Computed values

r²SCAN predicts that monoclinic HfZrAu₆ [C2/m, no. 12] has a C_abs/V of a small sphere in water (400–700 nm) of 19 μm²/μm³ and a C_abs/V of a small sphere in water (700–1350 nm) of 6.0 μm²/μm³.
r²SCAN+rVV10 predicts that rhombohedral LaScSb₂ [R3̄m, no. 166] has a C_abs/V of a small sphere in water (400–700 nm) of 12 μm²/μm³ and a C_abs/V of a small sphere in water (700–1350 nm) of 4.8 μm²/μm³.
r²SCAN gives tetragonal Mg₄Pd₅Au [P4/mmm, no. 123] a C_abs/V of a small sphere in water (400–700 nm) of 26 μm²/μm³ and a C_abs/V of a small sphere in water (700–1350 nm) of 4.8 μm²/μm³.
r²SCAN predicts that tetragonal NbFe₂Ir [P4/mmm, no. 123] has a C_abs/V of a small sphere in water (400–700 nm) of 10 μm²/μm³ and a C_abs/V of a small sphere in water (700–1350 nm) of 3.6 μm²/μm³.
r²SCAN+rVV10 predicts that monoclinic Pd₂PtSe₆ [C2/m, no. 12] has a C_abs/V of a small sphere in water (400–700 nm) of 13 μm²/μm³ and a C_abs/V of a small sphere in water (700–1350 nm) of 3.3 μm²/μm³.
r²SCAN gives orthorhombic LaYRhGe [Amm2, no. 38] a C_abs/V of a small sphere in water (400–700 nm) of 15 μm²/μm³ and a C_abs/V of a small sphere in water (700–1350 nm) of 5.3 μm²/μm³.
r²SCAN predicts that rhombohedral Sc₄RhPd₂Ag [R3̄m, no. 166] has a C_abs/V of a small sphere in water (400–700 nm) of 29 μm²/μm³ and a C_abs/V of a small sphere in water (700–1350 nm) of 6.4 μm²/μm³.
r²SCAN gives cubic Pa₇Te [Fm3̄m, no. 225] a C_abs/V of a small sphere in water (400–700 nm) of 9.1 μm²/μm³ and a C_abs/V of a small sphere in water (700–1350 nm) of 2.6 μm²/μm³.
r²SCAN gives cubic SrMgRh₄ [F4̄3m, no. 216] a C_abs/V of a small sphere in water (400–700 nm) of 17 μm²/μm³ and a C_abs/V of a small sphere in water (700–1350 nm) of 2.4 μm²/μm³.
r²SCAN predicts that monoclinic Y₅MgSe₆ [C2/m, no. 12] has a C_abs/V of a small sphere in water (400–700 nm) of 44 μm²/μm³ and a C_abs/V of a small sphere in water (700–1350 nm) of 7.9 μm²/μm³.
r²SCAN predicts that tetragonal Sc₅GaAl₄ [P4/mmm, no. 123] has a C_abs/V of a small sphere in water (400–700 nm) of 14 μm²/μm³ and a C_abs/V of a small sphere in water (700–1350 nm) of 3.0 μm²/μm³.
r²SCAN predicts that Sr2Rh4Ge3Sb [P-4m2] has a C_abs/V of a small sphere in water (400–700 nm) of 25 μm²/μm³ and a C_abs/V of a small sphere in water (700–1350 nm) of 5.4 μm²/μm³.
r²SCAN gives MgZr2Ni2 [P4/mbm] a C_abs/V of a small sphere in water (400–700 nm) of 14 μm²/μm³ and a C_abs/V of a small sphere in water (700–1350 nm) of 5.3 μm²/μm³.
r²SCAN predicts that hexagonal Sc₆FeS₂ [P6̄2m, no. 189] has a C_abs/V of a small sphere in water (400–700 nm) of 19 μm²/μm³ and a C_abs/V of a small sphere in water (700–1350 nm) of 6.0 μm²/μm³.
r²SCAN predicts that orthorhombic LaAl [Cmcm, no. 63] has a C_abs/V of a small sphere in water (400–700 nm) of 14 μm²/μm³ and a C_abs/V of a small sphere in water (700–1350 nm) of 4.0 μm²/μm³.
r²SCAN predicts that tetragonal FeRu₃Si₂ [P4/mmm, no. 123] has a C_abs/V of a small sphere in water (400–700 nm) of 11 μm²/μm³ and a C_abs/V of a small sphere in water (700–1350 nm) of 6.2 μm²/μm³.